First-principles data

Gd3YO6 [R-3] by HSE06 (remark: without scattering by spins) → lattice thermal conductivity along a at 300 K by the Boltzmann equation in HSE06 9.86 W/(m K), lattice thermal conductivity along b at 300 K by the Boltzmann equation in HSE06 9.86 W/(m K), lattice thermal conductivity along c at 300 K by the Boltzmann equation in HSE06 9.02 W/(m K), mean lattice thermal conductivity with one isotope of each element at 300 K by the Boltzmann equation in HSE06 9.63 W/(m K), lattice thermal conductivity in its best direction at 300 K by the Boltzmann equation in HSE06 9.86 W/(m K)